{"formula": "OsCaRa₂O₆", "sg": "Fm3̄m, No. 225", "xc": "r²SCAN", "⟨V_Bader⟩(Ra) [Å3]": 25.4, "⟨V_Bader⟩(Ca) [Å3]": 11.0, "⟨V_Bader⟩(Os) [Å3]": 9.8, "⟨V_Bader⟩(O) [Å3]": 13.3}
{"formula": "AcNaH₂F₆", "sg": "C2/c, No. 15", "xc": "r²SCAN", "⟨V_Bader⟩(Na) [Å3]": 9.5, "⟨V_Bader⟩(Ac) [Å3]": 20.3, "⟨V_Bader⟩(H) [Å3]": 0.9, "⟨V_Bader⟩(F) [Å3]": 15.5}
{"formula": "SnCrAgS₃", "sg": "Cmcm, No. 63", "xc": "r²SCAN", "⟨V_Bader⟩(Ag) [Å3]": 22.7, "⟨V_Bader⟩(Cr) [Å3]": 9.9, "⟨V_Bader⟩(Sn) [Å3]": 20.9, "⟨V_Bader⟩(S) [Å3]": 24.4}
{"formula": "Y2AuIn8", "sg": "P4/mmm", "xc": "r²SCAN", "⟨V_Bader⟩(Y) [Å3]": 17.4, "⟨V_Bader⟩(Au) [Å3]": 25.3, "⟨V_Bader⟩(In) [Å3]": 26.2}
{"formula": "C14H12ClNO3S", "sg": "P-1", "xc": "r2SCAN+rVV10", "⟨V_Bader⟩(C) [Å3]": 10.5, "⟨V_Bader⟩(H) [Å3]": 6.0, "⟨V_Bader⟩(O) [Å3]": 17.5, "⟨V_Bader⟩(N) [Å3]": 13.2, "⟨V_Bader⟩(S) [Å3]": 5.7, "⟨V_Bader⟩(Cl) [Å3]": 31.9}
{"formula": "RuGe₂", "sg": "C2/m, No. 12", "xc": "r²SCAN", "⟨V_Bader⟩(Ru) [Å3]": 16.4, "⟨V_Bader⟩(Ge) [Å3]": 15.1}
{"formula": "C₇H₆CuN₄", "sg": "Cmcm, No. 63", "xc": "r2SCAN+rVV10", "⟨V_Bader⟩(Cu) [Å3]": 12.2, "⟨V_Bader⟩(C) [Å3]": 10.2, "⟨V_Bader⟩(N) [Å3]": 11.7, "⟨V_Bader⟩(H) [Å3]": 6.8}
{"formula": "NpLiRbO₃", "sg": "Cmcm, No. 63", "xc": "r2SCAN+U", "⟨V_Bader⟩(Rb) [Å3]": 26.0, "⟨V_Bader⟩(Li) [Å3]": 2.9, "⟨V_Bader⟩(Np) [Å3]": 17.4, "⟨V_Bader⟩(O) [Å3]": 17.3}
{"formula": "A15 BiNb₃", "xc": "r²SCAN", "⟨V_Bader⟩(Nb) [Å3]": 17.5, "⟨V_Bader⟩(Bi) [Å3]": 24.1}
{"formula": "Y2Fe3Ga9", "sg": "Cmcm", "xc": "r²SCAN", "⟨V_Bader⟩(Y) [Å3]": 15.3, "⟨V_Bader⟩(Fe) [Å3]": 14.3, "⟨V_Bader⟩(Ga) [Å3]": 17.0}
{"formula": "Sr3ZnSi2", "sg": "P21/c", "xc": "r²SCAN", "⟨V_Bader⟩(Sr) [Å3]": 23.7, "⟨V_Bader⟩(Zn) [Å3]": 30.8, "⟨V_Bader⟩(Si) [Å3]": 47.9}
{"formula": "IrCo₄Ti", "sg": "F4̄3m, No. 216", "xc": "r²SCAN", "⟨V_Bader⟩(Ti) [Å3]": 9.3, "⟨V_Bader⟩(Co) [Å3]": 11.0, "⟨V_Bader⟩(Ir) [Å3]": 19.3}
{"formula": "C₁₃H₇Cl₂F₄Hg₂NO₂", "sg": "P2₁, No. 4", "xc": "r2SCAN+rVV10", "⟨V_Bader⟩(N) [Å3]": 7.2, "⟨V_Bader⟩(H) [Å3]": 6.1, "⟨V_Bader⟩(Hg) [Å3]": 24.8, "⟨V_Bader⟩(C) [Å3]": 9.4, "⟨V_Bader⟩(O) [Å3]": 15.3, "⟨V_Bader⟩(Cl) [Å3]": 29.3}
{"formula": "PtTlNaO₄", "sg": "Imma, No. 74", "xc": "r²SCAN", "⟨V_Bader⟩(Na) [Å3]": 9.6, "⟨V_Bader⟩(Tl) [Å3]": 17.6, "⟨V_Bader⟩(Pt) [Å3]": 13.0, "⟨V_Bader⟩(O) [Å3]": 14.5}
{"formula": "PuMnBaO₆", "sg": "P3̄1c, No. 163", "xc": "r2SCAN+U", "⟨V_Bader⟩(Ba) [Å3]": 26.0, "⟨V_Bader⟩(Mn) [Å3]": 6.8, "⟨V_Bader⟩(Pu) [Å3]": 14.2, "⟨V_Bader⟩(O) [Å3]": 15.5}
{"formula": "arachno-tetraborane (B₄H₁₀)", "sg": "P2₁/c, No. 14", "xc": "r2SCAN+rVV10", "⟨V_Bader⟩(B) [Å3]": 4.2, "⟨V_Bader⟩(H) [Å3]": 9.7}